DFT results

Calculations on HfMoGe (#62) (+4.5% biaxial strain in the (100) plane) with r²SCAN (remark: without LO-TO splitting) yield a maximum zone-center phonon frequency (no LO-TO splitting) of 269 1/cm.